Compound & Space group & Case & Theory & Site-averaged ⁵⁷Fe isomer shift δIS referenced to bcc iron [mm/s] \\
\hline
monoclinic TaNbFe2Sb2 & Pm & iron-57 Mössbauer spectra & r2SCAN & 0.02 \\